[r2SCAN] Sn7S2Se2Te3 (R-3m): conventional cell volume (hexagonal axes) = 1194 Å³, number of formula units Z = 3
[HSE06] ZnHgMgTe3 (Imm2): conventional cell volume (12 atoms) = 391.3 Å³, volume per atom = 32.61 Å³
[r2SCAN+rVV10] NiNbCsSe3 (P21/m): conventional cell volume = 298.9 Å³, number of atoms in the cell = 12
[revPBE] tricesium arsenide (P63cm): conventional cell volume (24 atoms) = 1312 Å³